DFT results

With vdW-DF-cx, we obtain for Au3 Li1 (P4/mmm) (with the lattice vectors of Au3Zn) (remark: doubtful) an average Fermi velocity of 8.989 10⁵ m/s.
Calculations on Bi1 In1 (P4/nmm) with HSE06+D3(BJ) (remark: doubtful) yield an average Fermi velocity of 7.756 10⁵ m/s.
With DFT-HSE06, we obtain for Au2 Cu1 Sn1 (Pm) (remark: doubtful) an average Fermi velocity of 9.906 10⁵ m/s.
Calculations on VRh3 (Pm-3m) (+1.6% biaxial strain in the (001) plane) with DFT-HSE06 yield an average Fermi velocity of 7.245 10⁵ m/s.